Simulation summary

Q: What does TM give for HfSnO4 [Cmmm]?
A: The conventional cell volume is 149.1 Å³ and the number of formula units Z is 2.

Task: estimate the LDA result for ZnMn₄S₂Te₃ [R3m].
Answer: unit cell volume (hexagonal axes, Z = 3) 704.4 Å³

Q: What does r²SCAN give for MnRh₄AgGa₂ [P4/mmm]?
A: The volume of the unit cell (Z = 1) is 112.6 Å³.

Task: estimate the r2SCAN+rVV10 result for MgCuAl₃Sb₄ [P-43m].
Answer: unit cell volume 244.5 Å³, number of formula units Z 1 and volume per atom 27.17 Å³

Task: estimate the HSE result for IrCu₅ [R32].
Answer: conventional cell volume (hexagonal axes, Z = 3) 223.5 Å³

Q: What does GGA-PBE give for cubic Rb₂Se?
A: The cell volume is 534.7 Å³ and the number of atoms in the cell is 12.

Q: What does GGA-PBEsol give for L10 TiAl?
A: The volume of the conventional unit cell (Z = 1) is 31.55 Å³ and the volume per atom is 15.78 Å³.

Q: What does SevenNet-0 (machine-learned potential) give for Fe₂MnPt₃Ni₂ [Cmmm]?
A: The unit cell volume (16 atoms) is 205.9 Å³ and the volume per atom is 12.87 Å³.